DFT results

formula & space group & system & method & Curie temperature by the fit to orders [K] & experimental value \\
\hline
CsMnCl4 & R-3 & transition: Curie & r2SCAN+U fit to orders, Monte Carlo & 188 & - \\
TiVO4 & C2221, orthorhombic & - & r2SCAN+U fit to orders, Monte Carlo & 49 & - \\
CrGeTe3 & R-3 & - & r2SCAN+rVV10 fit to orders, Monte Carlo & 127 & Curie temperature 61 K (bulk, approximate) \\
SrLaMnFeO6 & R3 & transition: Curie & r2SCAN+U fit to orders, Monte Carlo & 158 & - \\
Co2Mn3F10 & C2/m, monoclinic & transition: Curie & r2SCAN+U fit to orders, Monte Carlo & 52 & - \\
Cr2SeS2 & C2/c, monoclinic & transition: Curie & r2SCAN fit to orders, Monte Carlo & 277 & - \\
CsMnF4 & P4/mbm, tetragonal & - & r2SCAN+U fit to orders, Monte Carlo & 83 & CsMnF4 (phase not stated): Curie temperature 21 K (magnetic measurements) \\
CrWI6 & R3, rhombohedral & - & r2SCAN+rVV10 fit to orders, Monte Carlo & 142 & - \\
Cs3CoFeO5 & Pm & transition: Curie & r2SCAN+U fit to orders, Monte Carlo & 480 & - \\
Fe3O2F5 & P-1, triclinic & transition: Curie & r2SCAN+U fit to orders, Monte Carlo & 479 & - \\
V2F5 & C2/c & - & r2SCAN+U fit to orders, Monte Carlo & 59 & - \\
Mn2TaMoO6 & R3 & transition: Curie & r2SCAN+U fit to orders, Monte Carlo & 209 & - \\